DFT results

r²SCAN+SOC run on RbBe₂F₅ (C2, #5), holes (remark: The holes are so heavy that they may hop rather than move in bands, which the calculation assumes) finished: absolute Seebeck coefficient S(T = 300 K) at doping level N = 1e+18 cm⁻³ = 807 μV K⁻¹, absolute Seebeck coefficient S(T = 300 K) at doping level N = 1e+19 cm⁻³ = 609 μV K⁻¹, absolute Seebeck coefficient S(T = 300 K) at doping level N = 1e+20 cm⁻³ = 411 μV K⁻¹, absolute Seebeck coefficient S(T = 300 K) at doping level N = 1e+21 cm⁻³ = 221 μV K⁻¹
r²SCAN+SOC run on Rb₂TiF₆ (P6₃mc, #186), holes (remark: The holes are so heavy that they may hop rather than move in bands, which the calculation assumes) finished: absolute Seebeck coefficient S(T = 300 K) at doping level N = 1e+18 cm⁻³ = 859 μV K⁻¹, absolute Seebeck coefficient S(T = 300 K) at doping level N = 1e+19 cm⁻³ = 661 μV K⁻¹, absolute Seebeck coefficient S(T = 300 K) at doping level N = 1e+20 cm⁻³ = 462 μV K⁻¹, absolute Seebeck coefficient S(T = 300 K) at doping level N = 1e+21 cm⁻³ = 266 μV K⁻¹
r²SCAN+SOC run on TeSe₂ (P3̄m1, #164), holes (remark: The undoped crystal's own electrons and holes change the coefficient by 10 μV/K or more up to 10¹⁹ per cm³ at 300 K, up to 10²⁰ at 600 K and up to 10²⁰ at 900 K, and the second set's often at heavier doping and lower temperature too. Those values hang on the gap, and on giving electrons and holes the same relaxation time. r2SCAN usually makes a gap too narrow. HSE06 gives these bands a gap of 0.15 eV) finished: absolute Seebeck coefficient S(T = 300 K) at doping level N = 1e+18 cm⁻³ = 98 μV K⁻¹, absolute Seebeck coefficient S(T = 300 K) at doping level N = 1e+19 cm⁻³ = 314 μV K⁻¹, absolute Seebeck coefficient S(T = 300 K) at doping level N = 1e+20 cm⁻³ = 181 μV K⁻¹, absolute Seebeck coefficient S(T = 300 K) at doping level N = 1e+21 cm⁻³ = 74 μV K⁻¹
HSE06+SOC run on Au3P11 (Cm), holes finished: absolute Seebeck coefficient S(T = 300 K) at doping level N = 1e+18 cm⁻³ = 353 μV K⁻¹, absolute Seebeck coefficient S(T = 300 K) at doping level N = 1e+19 cm⁻³ = 166 μV K⁻¹, absolute Seebeck coefficient S(T = 300 K) at doping level N = 1e+20 cm⁻³ = 51 μV K⁻¹
r²SCAN+SOC run on RbAuF₄ (I4/mcm, #140), n-type conduction (remark: The electrons are so heavy that they may hop rather than move in bands, which the calculation assumes) finished: absolute Seebeck coefficient S(T = 300 K) at doping level N = 1e+18 cm⁻³ = -727 μV K⁻¹, absolute Seebeck coefficient S(T = 300 K) at doping level N = 1e+19 cm⁻³ = -529 μV K⁻¹, absolute Seebeck coefficient S(T = 300 K) at doping level N = 1e+20 cm⁻³ = -331 μV K⁻¹, absolute Seebeck coefficient S(T = 300 K) at doping level N = 1e+21 cm⁻³ = -138 μV K⁻¹
HSE06+SOC run on Cu₄HfTe₄ (I4̄2m, #121), holes finished: absolute Seebeck coefficient S(T = 300 K) at doping level N = 1e+18 cm⁻³ = 483 μV K⁻¹, absolute Seebeck coefficient S(T = 300 K) at doping level N = 1e+19 cm⁻³ = 295 μV K⁻¹, absolute Seebeck coefficient S(T = 300 K) at doping level N = 1e+20 cm⁻³ = 158 μV K⁻¹, absolute Seebeck coefficient S(T = 300 K) at doping level N = 1e+21 cm⁻³ = 76 μV K⁻¹
r²SCAN+SOC run on CdInPS (R3m), electrons finished: absolute Seebeck coefficient S(T = 300 K) at doping level N = 1e+18 cm⁻³ = -221 μV K⁻¹, absolute Seebeck coefficient S(T = 300 K) at doping level N = 1e+19 cm⁻³ = -76 μV K⁻¹, absolute Seebeck coefficient S(T = 300 K) at doping level N = 1e+20 cm⁻³ = -22 μV K⁻¹
HSE06+SOC run on Na2ZnS2 (Ibam), electrons finished: absolute Seebeck coefficient S(T = 300 K) at doping level N = 1e+18 cm⁻³ = -324 μV K⁻¹, absolute Seebeck coefficient S(T = 300 K) at doping level N = 1e+19 cm⁻³ = -144 μV K⁻¹, absolute Seebeck coefficient S(T = 300 K) at doping level N = 1e+20 cm⁻³ = -38 μV K⁻¹
HSE06+SOC run on YPd₂Sb (Fm3̄m, #225), holes finished: absolute Seebeck coefficient S(T = 300 K) at doping level N = 1e+18 cm⁻³ = -7 μV K⁻¹, absolute Seebeck coefficient S(T = 300 K) at doping level N = 1e+19 cm⁻³ = -7 μV K⁻¹, absolute Seebeck coefficient S(T = 300 K) at doping level N = 1e+20 cm⁻³ = -8 μV K⁻¹, absolute Seebeck coefficient S(T = 300 K) at doping level N = 1e+21 cm⁻³ = -6 μV K⁻¹
HSE06+SOC run on AgAuF4 (I4/mcm), holes (remark: The holes are so heavy that they may hop rather than move in bands, which the calculation assumes) finished: absolute Seebeck coefficient S(T = 300 K) at doping level N = 1e+18 cm⁻³ = 759 μV K⁻¹, absolute Seebeck coefficient S(T = 300 K) at doping level N = 1e+19 cm⁻³ = 561 μV K⁻¹, absolute Seebeck coefficient S(T = 300 K) at doping level N = 1e+20 cm⁻³ = 364 μV K⁻¹, absolute Seebeck coefficient S(T = 300 K) at doping level N = 1e+21 cm⁻³ = 176 μV K⁻¹
r²SCAN+SOC run on Ba₂Ag₂HfSe₅ (C2/m, #12), n-type conduction (remark: The undoped crystal's own electrons and holes change the coefficient by 10 μV/K or more up to 10¹⁸ per cm³ at 600 K and up to 10¹⁹ at 900 K, and the second set's often at heavier doping and lower temperature too. Those values hang on the gap, and on giving electrons and holes the same relaxation time. r2SCAN usually makes a gap too narrow. HSE06 gives these bands a gap of 0.85 eV) finished: absolute Seebeck coefficient S(T = 300 K) at doping level N = 1e+18 cm⁻³ = -450 μV K⁻¹, absolute Seebeck coefficient S(T = 300 K) at doping level N = 1e+19 cm⁻³ = -258 μV K⁻¹, absolute Seebeck coefficient S(T = 300 K) at doping level N = 1e+20 cm⁻³ = -103 μV K⁻¹, absolute Seebeck coefficient S(T = 300 K) at doping level N = 1e+21 cm⁻³ = -18 μV K⁻¹
HSE06+SOC run on NaZnSiO3(OH) (P212121), electrons finished: absolute Seebeck coefficient S(T = 300 K) at doping level N = 1e+18 cm⁻³ = -392 μV K⁻¹, absolute Seebeck coefficient S(T = 300 K) at doping level N = 1e+19 cm⁻³ = -203 μV K⁻¹, absolute Seebeck coefficient S(T = 300 K) at doping level N = 1e+20 cm⁻³ = -63 μV K⁻¹
HSE06+SOC run on NbBr4 (C2/m), holes (remark: The holes are so heavy that they may hop rather than move in bands, which the calculation assumes) finished: absolute Seebeck coefficient S(T = 300 K) at doping level N = 1e+18 cm⁻³ = 761 μV K⁻¹, absolute Seebeck coefficient S(T = 300 K) at doping level N = 1e+19 cm⁻³ = 562 μV K⁻¹, absolute Seebeck coefficient S(T = 300 K) at doping level N = 1e+20 cm⁻³ = 363 μV K⁻¹, absolute Seebeck coefficient S(T = 300 K) at doping level N = 1e+21 cm⁻³ = 155 μV K⁻¹
r²SCAN+SOC run on La₄N₂Se₃ (C2/c, #15), n-type conduction finished: absolute Seebeck coefficient S(T = 300 K) at doping level N = 1e+18 cm⁻³ = -573 μV K⁻¹, absolute Seebeck coefficient S(T = 300 K) at doping level N = 1e+19 cm⁻³ = -375 μV K⁻¹, absolute Seebeck coefficient S(T = 300 K) at doping level N = 1e+20 cm⁻³ = -182 μV K⁻¹, absolute Seebeck coefficient S(T = 300 K) at doping level N = 1e+21 cm⁻³ = -30 μV K⁻¹
r²SCAN+SOC run on C₁₂H₁₀Br₄Hg₂N₄ (P1̄, #2), holes (remark: The holes are so heavy that they may hop rather than move in bands, which the calculation assumes) finished: absolute Seebeck coefficient S(T = 300 K) at doping level N = 1e+18 cm⁻³ = 699 μV K⁻¹, absolute Seebeck coefficient S(T = 300 K) at doping level N = 1e+19 cm⁻³ = 501 μV K⁻¹, absolute Seebeck coefficient S(T = 300 K) at doping level N = 1e+20 cm⁻³ = 303 μV K⁻¹, absolute Seebeck coefficient S(T = 300 K) at doping level N = 1e+21 cm⁻³ = 109 μV K⁻¹
r²SCAN+SOC run on Al₂O₃ (C2/m, #12), n-type conduction finished: absolute Seebeck coefficient S(T = 300 K) at doping level N = 1e+18 cm⁻³ = -376 μV K⁻¹, absolute Seebeck coefficient S(T = 300 K) at doping level N = 1e+19 cm⁻³ = -188 μV K⁻¹, absolute Seebeck coefficient S(T = 300 K) at doping level N = 1e+20 cm⁻³ = -56 μV K⁻¹
r²SCAN+SOC run on Ca4Bi2O (I4/mmm), holes (remark: The undoped crystal's own electrons and holes change the coefficient by 10 μV/K or more up to 10¹⁸ per cm³ at 900 K, and the second set's often at heavier doping and lower temperature too. Those values hang on the gap, and on giving electrons and holes the same relaxation time. r2SCAN usually makes a gap too narrow. HSE06 gives these bands a gap of 0.87 eV) finished: absolute Seebeck coefficient S(T = 300 K) at doping level N = 1e+18 cm⁻³ = 379 μV K⁻¹, absolute Seebeck coefficient S(T = 300 K) at doping level N = 1e+19 cm⁻³ = 195 μV K⁻¹, absolute Seebeck coefficient S(T = 300 K) at doping level N = 1e+20 cm⁻³ = 63 μV K⁻¹
HSE06+SOC run on ZnC₄N₆ (Pnma, #62), n-type conduction finished: absolute Seebeck coefficient S(T = 300 K) at doping level N = 1e+18 cm⁻³ = -640 μV K⁻¹, absolute Seebeck coefficient S(T = 300 K) at doping level N = 1e+19 cm⁻³ = -442 μV K⁻¹, absolute Seebeck coefficient S(T = 300 K) at doping level N = 1e+20 cm⁻³ = -246 μV K⁻¹, absolute Seebeck coefficient S(T = 300 K) at doping level N = 1e+21 cm⁻³ = -74 μV K⁻¹
r²SCAN+SOC run on La₆Al₂SiS₁₄ (P3, #143), holes finished: absolute Seebeck coefficient S(T = 300 K) at doping level N = 1e+18 cm⁻³ = 506 μV K⁻¹, absolute Seebeck coefficient S(T = 300 K) at doping level N = 1e+19 cm⁻³ = 311 μV K⁻¹, absolute Seebeck coefficient S(T = 300 K) at doping level N = 1e+20 cm⁻³ = 144 μV K⁻¹, absolute Seebeck coefficient S(T = 300 K) at doping level N = 1e+21 cm⁻³ = 39 μV K⁻¹
HSE06+SOC run on HfSnO₃ (R3̄, #148), n-type conduction finished: absolute Seebeck coefficient S(T = 300 K) at doping level N = 1e+18 cm⁻³ = -670 μV K⁻¹, absolute Seebeck coefficient S(T = 300 K) at doping level N = 1e+19 cm⁻³ = -472 μV K⁻¹, absolute Seebeck coefficient S(T = 300 K) at doping level N = 1e+20 cm⁻³ = -274 μV K⁻¹, absolute Seebeck coefficient S(T = 300 K) at doping level N = 1e+21 cm⁻³ = -87 μV K⁻¹
HSE06+SOC run on Ba3Sr3Sb2N2 (P63/mmc), holes finished: absolute Seebeck coefficient S(T = 300 K) at doping level N = 1e+18 cm⁻³ = 346 μV K⁻¹, absolute Seebeck coefficient S(T = 300 K) at doping level N = 1e+19 cm⁻³ = 174 μV K⁻¹, absolute Seebeck coefficient S(T = 300 K) at doping level N = 1e+20 cm⁻³ = 70 μV K⁻¹
HSE06+SOC run on BaLaMgSbO₆ (F4̄3m, #216), n-type conduction finished: absolute Seebeck coefficient S(T = 300 K) at doping level N = 1e+18 cm⁻³ = -460 μV K⁻¹, absolute Seebeck coefficient S(T = 300 K) at doping level N = 1e+19 cm⁻³ = -284 μV K⁻¹
r²SCAN+SOC run on Cu₃P (P6₃cm, #185), n-type conduction (remark: The undoped crystal's own electrons and holes change the coefficient by 10 μV/K or more up to 10²⁰ per cm³ at 300 K, up to 10²¹ at 600 K and up to 10²¹ at 900 K, and the second set's often at heavier doping and lower temperature too. Those values, of which some even have their sign reversed, hang on the overlap, and on giving electrons and holes the same relaxation time. r2SCAN can close a real gap) finished: absolute Seebeck coefficient S(T = 300 K) at doping level N = 1e+18 cm⁻³ = 34 μV K⁻¹, absolute Seebeck coefficient S(T = 300 K) at doping level N = 1e+19 cm⁻³ = 34 μV K⁻¹, absolute Seebeck coefficient S(T = 300 K) at doping level N = 1e+20 cm⁻³ = 34 μV K⁻¹, absolute Seebeck coefficient S(T = 300 K) at doping level N = 1e+21 cm⁻³ = -43 μV K⁻¹
HSE06+SOC run on Ba₄PtTi₂O₁₀ (Cmce, #64), holes (remark: The holes are so heavy that they may hop rather than move in bands, which the calculation assumes) finished: absolute Seebeck coefficient S(T = 300 K) at doping level N = 1e+18 cm⁻³ = 713 μV K⁻¹, absolute Seebeck coefficient S(T = 300 K) at doping level N = 1e+19 cm⁻³ = 514 μV K⁻¹, absolute Seebeck coefficient S(T = 300 K) at doping level N = 1e+20 cm⁻³ = 317 μV K⁻¹, absolute Seebeck coefficient S(T = 300 K) at doping level N = 1e+21 cm⁻³ = 125 μV K⁻¹